Simulation summary

According to r2SCAN, Ge$_2$Ni (#225) has a L* of 84, an a* of -7, a CIELAB b* (+ yellow, − blue) of 4 and a CIELAB chroma of 8.